DFT results

We ran MACE-MPA-0 (machine-learned potential) on monoclinic Sn2MnTe4 (C2/m) and found that its volume of the unit cell is 433.2 Å³ and its number of formula units Z is 2. We ran hybrid DFT (HSE06) on hexagonal InAlS3 (P61) and found that its cell volume is 720.9 Å³ and its number of atoms in the cell is 30. We ran PET-OMat-S (machine-learned potential) on monoclinic MnPtNi4 (P2/m) and found that its conventional cell volume is 72.22 Å³ and its number of formula units Z is 1. We ran r2SCAN+rVV10 on trigonal MgGe2Bi2 (P3) and found that its volume of the conventional unit cell (Z = 16) is 2258 Å³ and its volume per atom is 28.22 Å³.